Crystal; Symmetry; Case; Functional; Remark; Result; experiment
MoMnFeAl; P4mm; +2.4% biaxial strain in the (100) plane; MACE-MPA-0 (machine-learned potential); -; lowest ω_opt(Γ) (< 0 if imaginary) 127.2 cm⁻¹; -
Nb5Ru; P4/mmm; +1.6% uniaxial strain along [100], other dimensions held; r²SCAN; -; lowest ω_opt(Γ) (< 0 if imaginary) 75.29 cm⁻¹; -
WGe2; I4/mmm; -1% biaxial strain in the (001) plane; HSE; -; lowest ω_opt(Γ) (< 0 if imaginary) 177.7 cm⁻¹; -
InGa5N3As3; P3m1; -; GGA-PBEsol; -; lowest ω_opt(Γ) (< 0 if imaginary) 16.71 cm⁻¹; -
MgSc2In; P4/mmm; -; HSE; -; lowest ω_opt(Γ) (< 0 if imaginary) 139.0 cm⁻¹; -
NbRh2Al; P4/mmm; -; r²SCAN; -; lowest ω_opt(Γ) (< 0 if imaginary) 132.7 cm⁻¹; -
Ga2AlN2As; P3m1; at 4 GPa; GGA-PBEsol; -; lowest ω_opt(Γ) (< 0 if imaginary) 34.54 cm⁻¹; -
BaCaIrAgN; Imma; -0.5% biaxial strain in the (001) plane; r²SCAN; -; lowest ω_opt(Γ) (< 0 if imaginary) 12.13 cm⁻¹; -
MnPt5Fe2; I4/mmm; -; GGA-PBEsol; not the ground state; lowest ω_opt(Γ) (< 0 if imaginary) 72.68 cm⁻¹; -
Ru3Zn; I4/mmm; -; HSE; -; lowest ω_opt(Γ) (< 0 if imaginary) 113.6 cm⁻¹; -
CoNi2Cd3; P4/mmm; on the lattice of CoNi2Ga3; PET-OMat-S (machine-learned potential); -; lowest ω_opt(Γ) (< 0 if imaginary) 134.4 cm⁻¹; -
CdSnSiO5; C2/c; -0.8% uniaxial strain along [001]; r²SCAN; -; "lowest ω_opt(Γ) (< 0 if imaginary) 17.57 cm⁻¹; orientationally averaged electronic relative permittivity εr,∞ 3.485; orientationally averaged refractive index in the long-wavelength limit 1.867"; -
BiSbTe2S; P2/m; -; r2SCAN+D3(BJ); -; lowest ω_opt(Γ) (< 0 if imaginary) 38.71 cm⁻¹; -
rock-salt InAs; -; -4.5% uniaxial strain along [110], other dimensions held; HSE; -; lowest ω_opt(Γ) (< 0 if imaginary) 96.32 cm⁻¹; -
In2GaAsSb2; I-4m2; -; PET-MAD-S 1.6 (machine-learned potential); -; lowest ω_opt(Γ) (< 0 if imaginary) 50.13 cm⁻¹; -
HfNiCuIn; F-43m; -; HSE; -; lowest ω_opt(Γ) (< 0 if imaginary) 130.2 cm⁻¹; -
RbMgSb; P4/nmm; -; r²SCAN; -; "lowest ω_opt(Γ) (< 0 if imaginary) 63.57 cm⁻¹; orientationally averaged electronic relative permittivity εr,∞ 6.530; orientationally averaged refractive index in the long-wavelength limit 2.555"; -
LiNbO3-type ZnGeO3; R3c; -; GGA-PBEsol; -; "lowest ω_opt(Γ) (< 0 if imaginary) 122.5 cm⁻¹; mean κ_lat (T = 300 K) 9.829 W/mK; κ_lat ⊥ c at 300 K 9.706 W/mK; κph ∥ c at 300 K 10.07 W/mK; Tr(κL)/3 at 300 K with zero isotopic mass variance 10.01 W/mK"; -
Ni2S3; R-3; -; MACE-MPA-0 (machine-learned potential); -; lowest ω_opt(Γ) (< 0 if imaginary) 94.28 cm⁻¹; -
Ag2CdSiSe4; I-42m; -0.5% uniaxial strain along [001]; r²SCAN; -; lowest ω_opt(Γ) (< 0 if imaginary) 26.95 cm⁻¹; -
SrCa2NSb; P4/mmm; -; GGA-PBEsol; -; lowest ω_opt(Γ) (< 0 if imaginary) 71.06 cm⁻¹; -
beta-Ga2O3; C2/m; -2.4% uniaxial strain along [100]; GGA-PBEsol; -; "lowest ω_opt(Γ) (< 0 if imaginary) 104.8 cm⁻¹; mean κ_lat (T = 300 K) 15.45 W/mK; Tr(κL)/3 at 300 K with zero isotopic mass variance 15.59 W/mK"; unstrained Ga2O3 (β, C2/m): thermal conductivity = 21 W/(m K)
Ti4In3; P6/mmm; -; r²SCAN; -; lowest ω_opt(Γ) (< 0 if imaginary) 60.51 cm⁻¹; -
Si4GeSn3; R3m; +2% biaxial strain in the (0001) plane, other dimensions held; r²SCAN; -; lowest ω_opt(Γ) (< 0 if imaginary) 39.69 cm⁻¹; -
Ti6In2N; P4/mmm; -; PET-OMat-S (machine-learned potential); -; lowest ω_opt(Γ) (< 0 if imaginary) 109.2 cm⁻¹; -
Ti4MoIr3; P4/mmm; -; GGA-PBEsol; -; lowest ω_opt(Γ) (< 0 if imaginary) 60.16 cm⁻¹; -
BaAg2Pb2; I4/mmm; -; r²SCAN; -; lowest ω_opt(Γ) (< 0 if imaginary) -25.23 cm⁻¹; -
Mg2GaPN4; Pmn2_1; +1.6% biaxial strain in the (001) plane, other dimensions held; r2SCAN+D3(BJ); -; "lowest ω_opt(Γ) (< 0 if imaginary) 155.6 cm⁻¹; orientationally averaged electronic relative permittivity εr,∞ 4.405; orientationally averaged refractive index in the long-wavelength limit 2.099"; -
Zr4N2AsSb; P-6m2; -; GGA-PBEsol; -; "lowest ω_opt(Γ) (< 0 if imaginary) 95.34 cm⁻¹; phonon-limited basal-plane resistivity at 300 K 34.15 μΩ·cm; phonon-limited electrical resistivity ρc at 300 K 34.45 μΩ·cm; λep 0.454; mean free path of electrons at 300 K 6.581 nm"; -
Ca3AlO; Pm-3m; +0.5% uniaxial strain along [110]; GGA-PBEsol; -; lowest ω_opt(Γ) (< 0 if imaginary) 146.9 cm⁻¹; -
LuScIn4S8; C2/m; -; PET-MAD-S 1.6 (machine-learned potential); -; lowest ω_opt(Γ) (< 0 if imaginary) 50.02 cm⁻¹; -
B2 IrAl; Pm-3m; +1.5% biaxial strain in the (110) plane; GGA-PBEsol; -; lowest ω_opt(Γ) (< 0 if imaginary) 257.8 cm⁻¹; -